Calculated properties

Crystal, Symmetry, Method, Remark, Result
Y₃Ga₂SnGe, "Cm, monoclinic", HSE, -, unit-cell volume 327.7 Å³; number of formula units Z 2
CdCO3, Pnma, MACE-MPA-0 (machine-learned potential), -, volume of the conventional unit cell (Z = 4) 248.0 Å³
PbSO3, P21/m, MACE-MPA-0 (machine-learned potential), -, conventional cell volume 157.5 Å³; number of atoms in the cell 10
Ni₂CuAl, "P4/mmm, tetragonal", r²SCAN, -, unit cell volume 89.92 Å³; number of formula units Z 2
MgCdTe₂, "I-42d, tetragonal", r²SCAN, -, unit cell volume (16 atoms) 552.0 Å³
Ga₁₆AlSn₇O₃₉F, "Pm, monoclinic", r²SCANh, -, volume of the conventional unit cell (Z = 1) 740.5 Å³
TiPdPt₄, "Cmmm, orthorhombic", r²SCAN, -, conventional cell volume 180.8 Å³; number of atoms in the cell 12
Sc₃Co₂Ni, "P4/mmm, tetragonal", SevenNet-l3i5 (machine-learned potential), -, conventional cell volume (Z = 1) 92.95 Å³; volume per atom 15.49 Å³
AgIn₄AlTe₈, "P-42m, tetragonal", r²SCAN, -, conventional cell volume (14 atoms) 494.8 Å³
TiNiSi-type MnCoGe, -, MACE-MPA-0 (machine-learned potential), -, unit cell volume 158.0 Å³; number of formula units Z 4
NaPd₂Ag, "I4/mmm, tetragonal", r²SCAN, -, conventional cell volume (16 atoms) 262.4 Å³
W₅Co, "Cmmm, orthorhombic", EAM (force field), -, unit-cell volume (12 atoms) 185.1 Å³; volume per atom 15.42 Å³
Ti3Cu4Si2, P-62m, HSE, -, conventional cell volume 122.4 Å³; number of formula units Z 1
BeMnO₂, "I-42d, tetragonal", r²SCAN, not the ground state, cell volume V 153.6 Å³; number of atoms in the cell 16
TiSi₃C₄, "Amm2, orthorhombic", GGA-PBEsol, -, unit-cell volume (Z = 2) 175.6 Å³
Ga₄C₂SSe, "I-4, tetragonal", optB88-vdW, -, volume of the unit cell 269.3 Å³; number of formula units Z 2